compound, symmetry, functional, remark, result
Sc3Au2In, P4/mmm, PET-OMat-S (machine-learned potential), -, shear modulus (Hill average) 33.43 GPa; Young's modulus (Hill average) 88.67 GPa; elastic constant C11 114.0 GPa; elastic constant C12 69.24 GPa; elastic constant C13 73.39 GPa; elastic constant C33 106.1 GPa
KTl2AlF6, Fm-3m, BLYP, doubtful: the cell is unstable against strain in DFT, shear modulus (Hill average) 10.13 GPa; Young's modulus (Hill average) 27.96 GPa; elastic constant C11 72.80 GPa; elastic constant C12 21.96 GPa; elastic constant C44 4.85 GPa; Poisson's ratio (Hill average) 0.380
Fe12NiPd3, Pm-3m, PET-OMat-S (machine-learned potential), -, shear modulus (Hill average) 48.20 GPa; Young's modulus (Hill average) 131.9 GPa; elastic constant C11 189.8 GPa; elastic constant C12 155.3 GPa; elastic constant C44 92.99 GPa; Poisson's ratio (Hill average) 0.368
orthorhombic SrCaCdP₂, Cmc2₁, PET-OMat-S (machine-learned potential), -, shear modulus (Hill average) 30.25 GPa; Young's modulus (Hill average) 74.23 GPa; highest zone-centre vibration of the computed cell 269.1 cm⁻¹; Poisson's ratio (Hill average) 0.227; longitudinal speed of sound in a polycrystal 4.652 km/s; transverse speed of sound in a polycrystal 2.764 km/s
monoclinic Pd₃Pt₃Ag₂, C2/m, PET-MAD-S 1.6 (machine-learned potential), -, shear modulus (Hill average) 51.77 GPa; Young's modulus (Hill average) 141.4 GPa; highest zone-centre vibration of the computed cell 217.3 cm⁻¹; energy of mixing from Pd3Ag and Pt3Ag in the Cmmm structure -12.45 meV/atom; Poisson's ratio (Hill average) 0.365; longitudinal speed of sound in a polycrystal 4.041 km/s
Cd3Be2S4Te, R3m, PET-OMat-S+D3(BJ) (machine-learned potential), -, shear modulus (Hill average) 17.11 GPa; Young's modulus (Hill average) 47.01 GPa; elastic constant C11 84.00 GPa; elastic constant C12 44.15 GPa; elastic constant C13 45.53 GPa; elastic constant C33 130.3 GPa
rhombohedral scandium sesquitelluride, R-3c, PET-OMAD-S (machine-learned potential), -, shear modulus (Hill average) 24.21 GPa; Young's modulus (Hill average) 61.77 GPa; elastic constant C11 69.81 GPa; elastic constant C12 25.90 GPa; elastic constant C13 36.34 GPa; elastic constant C33 80.87 GPa
trigonal Pb₂Sn₄Se₅Te, P3m1, MACE-MPA-0 (machine-learned potential), -, shear modulus (Hill average) 19.14 GPa; Young's modulus (Hill average) 49.81 GPa; elastic constant C11 68.81 GPa; elastic constant C12 25.60 GPa; elastic constant C13 33.83 GPa; elastic constant C33 52.58 GPa
trigonal CsGeBiI₆, P312, PET-OMAD-S (machine-learned potential), -, shear modulus (Hill average) 2.83 GPa; Young's modulus (Hill average) 7.68 GPa; elastic constant C11 15.70 GPa; elastic constant C12 8.79 GPa; elastic constant C13 7.51 GPa; elastic constant C33 7.91 GPa
tetragonal CaNiSiGe₂, I4mm, PET-OMat-S (machine-learned potential), -, shear modulus (Hill average) 34.33 GPa; Young's modulus (Hill average) 90.65 GPa; elastic constant C11 112.4 GPa; elastic constant C12 69.58 GPa; elastic constant C13 64.04 GPa; elastic constant C33 138.4 GPa
TaMoCo5Ru, P4/mmm, MACE-MPA-0 (machine-learned potential), -, shear modulus (Hill average) 121.6 GPa; Young's modulus (Hill average) 312.6 GPa; elastic constant C11 355.6 GPa; elastic constant C12 192.4 GPa; elastic constant C13 179.5 GPa; elastic constant C33 372.5 GPa
AuBiO2, C2/m, DFT-PBEsol, -, shear modulus (Hill average) 17.32 GPa; Young's modulus (Hill average) 47.84 GPa; Poisson's ratio (Hill average) 0.381; longitudinal speed of sound in a polycrystal 2.964 km/s; transverse speed of sound in a polycrystal 1.299 km/s; elastic Debye temperature 167.5 K
cubic BeMg₃S₄, P-43m, DFT-PBEsol, -, shear modulus (Hill average) 24.36 GPa; Young's modulus (Hill average) 65.10 GPa; elastic constant C11 86.26 GPa; elastic constant C12 56.25 GPa; elastic constant C44 33.71 GPa
orthorhombic Ba₂Ru₂RhAuB₄, C222, PET-OMat-S (machine-learned potential), -, shear modulus (Hill average) 46.48 GPa; Young's modulus (Hill average) 117.8 GPa; Poisson's ratio (Hill average) 0.268; longitudinal speed of sound in a polycrystal 4.431 km/s; transverse speed of sound in a polycrystal 2.497 km/s; elastic Debye temperature 314.0 K
triclinic C₆H₈Tl₂O₄, P-1, r2SCAN+D3(BJ), -, shear modulus (Hill average) 7.79 GPa; Young's modulus (Hill average) 21.34 GPa; Poisson's ratio (Hill average) 0.370
cubic Cs₂AgRhF₆, Fm-3m, PET-MAD-S 1.6+D3(BJ) (machine-learned potential), -, shear modulus (Hill average) 16.37 GPa; Young's modulus (Hill average) 44.69 GPa; elastic constant C11 74.66 GPa; elastic constant C12 45.61 GPa; elastic constant C44 17.72 GPa; Poisson's ratio (Hill average) 0.365
rhombohedral Cd₃Hg₂STe₄, R3m, Stillinger-Weber (force field), -, shear modulus (Hill average) 19.72 GPa; Young's modulus (Hill average) 51.77 GPa; elastic constant C11 74.27 GPa; elastic constant C12 32.60 GPa; elastic constant C13 30.54 GPa; elastic constant C33 78.25 GPa